crystal	space group	case	theory	a-axis length [Å]	length of lattice vector c [Å]	theoretical density [g/cm^3]	average nearest-neighbour interatomic distance [Å]	shortest bond length from O to its first coordination sphere [Å]	distance from O to its farthest first-shell neighbor [Å]	lab value
hexagonal La2O3	P-3m1	+0.5% uniaxial strain along [11-20]	GGA-PBEsol	3.901	6.028	6.783	2.415	2.349	2.708	unstrained La2O3 (La2O3 type (D5_2), P-3m1): a = 3.93, c = 6.11 Å; unstrained La2O3 (P-3m1): density = 6.51 g/cm³ (approximate)